Computed values

## Au3Pd3Y2 (space group R32, #155)
r²SCAN results
PDOS(E_F) of yttrium 4d orbitals per eV per atom of Y: 0.88
PDOS(E_F) of palladium 4d orbitals per eV per atom of Pd: 0.19
PDOS(E_F) of gold 5d orbitals per eV per atom of Au: 0.065

## TlNaF4 (space group P3121, #152)
r²SCAN results
energy above the convex hull: 0.0 meV/atom
cohesive energy of the solid: 3.49 eV atom⁻¹
calculated density: 6.34 g/cm³
formation energy per atom including spin-orbit coupling: -2.351 eV atom⁻¹

## Cr2Ga0.75Al0.25C (space group P63/mmc, #194), randomly substituted solid solution
r²SCAN results
heat of formation: -0.10 eV atom⁻¹

## In2S3 (space group Imm2, #44)
r²SCAN+rVV10 and r²SCAN results
remark: signs depend on the cell's orientation
piezoelectric strain coefficient d15: -2.8 pC/N
piezoelectric strain coefficient d24: 18.5 pC/N
piezoelectric strain coefficient d31: -1.4 pC/N
piezoelectric strain coefficient d32: 5.7 pC/N
piezoelectric strain coefficient d33: -4.8 pC/N

## Rh4CaSr2Sb3 (space group P-4m2, #115)
r²SCAN results
absorptive part ε_2 of the interband dielectric function averaged from 800 to 2500 nm: 27

## orthorhombic Bi2Se3 (space group Pnma), As on Se's site, site 4c at 0.37 0.25 0.55, in the growth that favours it most
r²SCAN+rVV10 with HSE06 band edges results
defect formation energy E^f for a mid-gap Fermi level: 0.70 eV

## CuCeSbH (space group P3m1, #156)
r²SCAN results
heat of formation: -0.82 eV atom⁻¹

## Pt4CuSe8 (space group F-43m, #216)
r²SCAN results
electric field gradient V_zz at Cu: 0.00 ×10²¹ V/m²

## GaInZnTe3S (space group P1, #1)
r²SCAN results
powder d_eff: 58.9 pm/V
largest nonlinear optical coefficient d with fundamental and second harmonic polarised in the same direction: 92.1 pm/V
Miller's rule coefficient Δ: 0.169 pm/V

## GaMg2Ba (space group Cmcm, #63)
r²SCAN results
PDOS(E_F) of barium 5d orbitals per eV per atom of Ba: 0.97
PDOS(E_F) of gallium 4s orbitals per eV per atom of Ga: 0.022
PDOS(E_F) of gallium 4p orbitals per eV per atom of Ga: 0.80

## BiTa3O9 (space group P21/m), electrons
HSE06+SOC results
Seebeck coefficient at 300 K and a carrier concentration of 1e+18 cm⁻³: -693 μV K⁻¹
Seebeck coefficient at 300 K and a carrier concentration of 1e+19 cm⁻³: -496 μV K⁻¹
Seebeck coefficient at 300 K and a carrier concentration of 1e+20 cm⁻³: -306 μV K⁻¹
Seebeck coefficient at 300 K and a carrier concentration of 1e+21 cm⁻³: -142 μV K⁻¹

## PtZnSr2O6 (space group I4/m, #87)
r²SCAN results
density of states at the Fermi level: 0.39 per eV per atom

## Mn6NbGe6 (space group P6/mmm, #191)
r²SCAN+DMFT at 600 K with a fixed double counting, paramagnetic results
DMFT gap in the paramagnetic phase: 0.0 eV
largest unscreened (instantaneous) local moment along one axis within DMFT: 2.50 Bohr magnetons
DMFT long-time local moment along one axis in the paramagnetic state, maximum over sites: 1.72 Bohr magnetons

## MgYKBr6 (space group P-31c, #163)
r²SCAN+rVV10 results
m_h (∥ ab): 8.8 mₑ
hole eff. mass (c direction): 2.2 mₑ

## PdK2S2 (space group Cmc21, #36)
HSE06 results
strong-absorption edge at α = 10 × 10⁴ cm⁻¹: 3.258 eV
reflectance at 589 nm: 17.06 %
index of refraction at 589 nm: 2.407
589 nm extinction coefficient: 0.000
index of refraction at 193 nm: 1.993
193 nm extinction coefficient: 1.248

## NiBaNa2H8 (space group P-3m1, #164)
r²SCAN results
effective mass of electrons: 0.60 mₑ